Simulation summary

hexagonal NbN(10$\bar{1}$0)/ZnSe(110) stack
functional: r2SCAN+rVV10
remark: this method failed a lab check: work of separation
work of separation: 0.35 J/m²

NdS(100)/TiSi(110) stack
functional: r2SCAN+rVV10
work of separation: 1.54 J/m²
shortest distance across: 2.47 Å
contact potential: -1.66 eV

Pm-3m NdCd(100) on Fm-3m TiC(100)
functional: r2SCAN+rVV10
work of separation: 2.18 J/m²
shortest distance across: 2.51 Å
contact potential: -1.75 eV

Fm-3m Ir2P(100) on I4/mcm SrS2(001)
functional: r2SCAN+rVV10
remark: this method failed a lab check: work of separation
work of separation: 3.03 J/m²

Cu2ZnGeS4(110)/PbS(110) stack
functional: r2SCAN+rVV10
work of separation: 0.738 J/m²
shortest distance across: 2.17 Å
interface dipole: 0.493 eV

Pt(001) on ZnTiO3(0001) (ilmenite structure)
functional: r2SCAN+rVV10
remark: this method failed a lab check: a work of adhesion's change between two substrates
work of separation: 1.24 J/m²
work of adhesion (at most twice the metal's surface energy): 1.24 J/m²
contact angle: 120 degrees

cubic GeTe(100)/NaCl(100) stack
functional: r2SCAN+rVV10
work of separation: 0.23 J/m²
shortest distance across: 3.42 Å
interface dipole: 0.17 eV

P21/m V2O5(001) on P63/mmc MoS2(0001)
functional: r2SCAN+rVV10
work of separation: 0.211 J/m²
shortest distance across: 2.83 Å
interface dipole: 1.72 eV

P-3m1 PdTe2(0001) on P-3m1 CaMg2N2(10-11), fit 4
functional: r2SCAN+rVV10
remark: this method failed a lab check: work of separation
work of separation: 0.697 J/m²

MgO(100)/OsSb$_2$(110) stack, fit 3
functional: r2SCAN+rVV10
work of separation: 0.404 J/m²
shortest distance across: 3.00 Å
interface dipole: -0.395 eV

PdCu$_3$(100)/HfS$_2$(0001) stack
functional: r2SCAN+rVV10
remark: this method failed a lab check: work of separation
work of separation: 1.17 J/m²

Ag(111) on Al-ended Ti3AlC2(0001) (312 MAX structure)
functional: r2SCAN+rVV10
work of separation: 2.39 J/m²
work of adhesion (at most twice the metal's surface energy): 2.39 J/m²
contact angle: 22 degrees
spacing: 2.19 Å

Ta(100)/NdZn(100) stack
functional: r2SCAN+rVV10
work of separation: 3.45 J/m²
shortest distance across: 2.64 Å
contact potential: -0.09 eV

Cu$_2$HgSiSe$_4$(110)/ZnO(10$\bar{1}$0) stack
functional: r2SCAN+rVV10
work of separation: 0.561 J/m²
shortest distance across: 2.01 Å
interface dipole: 0.124 eV

P63/mmc Ru(0001) on R3m InGaZnO4(11-20)
functional: r2SCAN+rVV10
remark: this method failed a lab check: work of separation
work of separation: 1.76 J/m²

VP(10$\bar{1}$0)/Ca(100) stack
functional: r2SCAN+rVV10
work of separation: 1.72 J/m²
shortest distance across: 2.75 Å
contact potential: 2.06 eV